Calculated properties

## Sr4Ta2O9 [P-3c1]
HSE06 results
unit cell volume: 458.1 Å³
number of atoms in the cell: 30
volume per atom: 15.27 Å³